formula  symmetry  method  remark  result
tetragonal CsAgCl₂  I4̄m2  r2SCAN  -  volume of the conventional unit cell (8 atoms) 246.6 Å³
Lu2PBr  R-3m  r2SCAN  -  conventional cell volume (hexagonal axes, 12 atoms) 275.8 Å³
CsCl-type LiPd  -  r2SCAN  -  unit cell volume 25.93 Å³; number of atoms in the cell 2
monoclinic Li₂AlPt₃Pd₆  C2/m  PET-OMAD-S (machine-learned potential)  -  volume of the unit cell (Z = 2) 336.7 Å³; volume per atom 14.03 Å³
S  P3121  PBE  doubtful  cell volume V 96.96 Å³; number of atoms in the cell 3
trigonal Ni₂ScTe₄  P3̄m1  r2SCAN+rVV10  -  cell volume V 153.9 Å³; number of atoms in the cell 7; volume per atom 21.99 Å³
monoclinic InSb₃P₂As₂  Cm  PET-OMAD-S (machine-learned potential)  -  cell volume 426.3 Å³; number of atoms in the cell 16
rhombohedral CuCrS₂ (copper chromium disulfide)  R3m  MACE-MPA-0 (machine-learned potential)  -  unit cell volume (hexagonal axes, Z = 3) 199.9 Å³
Hg5S2Se2Te  I-4m2  PBEsol  -  conventional cell volume 568.8 Å³; number of atoms in the cell 20
tetragonal C₈H₃₂N₄O₁₆P₄  I4̄  r2SCAN+D3(BJ)  -  unit cell volume 1109 Å³; number of atoms in the cell 128; volume per atom 8.664 Å³
cubic Rb₂HgF₆  Fm3̄m  r2SCAN  -  conventional cell volume 638.6 Å³; number of atoms in the cell 36; volume per atom 17.74 Å³
zavaritskite (bismuth oxyfluoride)  -  HSE06  -  volume of the conventional unit cell 87.18 Å³; number of formula units Z 2
cubic CaSi₂ (calcium disilicide)  P4₁32  PBEsol  -  volume of the unit cell (Z = 4) 252.6 Å³; volume per atom 21.05 Å³
tetragonal ZrGa₈  I4/mmm  PBE  -  unit-cell volume 329.5 Å³; number of atoms in the cell 18; volume per atom 18.31 Å³
Pb2OS  P-4m2  LDA  -  cell volume 86.24 Å³; number of formula units Z 1
monoclinic BaCr₂RuO₆  C2/m  r2SCAN+U  -  cell volume V (40 atoms) 464.0 Å³
orthorhombic Cs₂Cu₂Cl₂IBr  Amm2  r2SCAN  -  unit cell volume (16 atoms) 512.5 Å³
monoclinic PtRhCu₁₀  C2/m  HSE06  -  cell volume V (Z = 2) 297.7 Å³
triclinic MoCu₃Si₈P₁₂  P1  r2SCAN  -  unit-cell volume (24 atoms) 434.4 Å³
tetragonal ZrTiC₂  P4/mmm  MACE-MPA-0 (machine-learned potential)  -  unit cell volume (4 atoms) 47.68 Å³; volume per atom 11.92 Å³
Sr3RuO5  C2/c  r2SCAN  -  volume of the conventional unit cell (108 atoms) 1567 Å³
Zn2La2CuAgP4  Cm  r2SCAN+rVV10  -  unit cell volume (Z = 2) 398.3 Å³
tetragonal Sc₂S₂Se  I4̄m2  r2SCAN  -  conventional cell volume 242.7 Å³; number of atoms in the cell 10
monoclinic Cd₃Bi₂S₂Cl₈  C2/m  PET-OMAD-S+D3(BJ) (machine-learned potential)  -  unit-cell volume 736.8 Å³; number of formula units Z 2
trigonal MgB₂Br₈  P3̄m1  PBE+D3(BJ)  -  conventional cell volume (Z = 1) 332.6 Å³
orthorhombic Ba₂MgSb₂  Pnma  r2SCAN+rVV10  -  unit cell volume (20 atoms) 767.0 Å³; volume per atom 38.35 Å³
TaNb2VN4  R3m  PBE  -  unit cell volume (hexagonal axes) 247.8 Å³; number of formula units Z 3
hexagonal Fe₅In₃O₁₂  P6₃/mmc  r2SCAN+U  -  unit cell volume (Z = 2) 461.2 Å³
orthorhombic HfZr₃O₈  Pmm2  SevenNet-l3i5 (machine-learned potential)  -  unit cell volume (12 atoms) 259.7 Å³
trigonal PbCl₂ (lead chloride)  P3̄m1  HSE06+D3  -  cell volume (3 atoms) 90.72 Å³; volume per atom 30.24 Å³
trigonal Ba₂PtIn₂BiAs₂  P3m1  r2SCAN+rVV10  -  unit cell volume 247.4 Å³; number of formula units Z 1
KBS2  R-3c  r2SCAN  -  volume of the conventional unit cell (hexagonal axes) 1793 Å³; number of atoms in the cell 72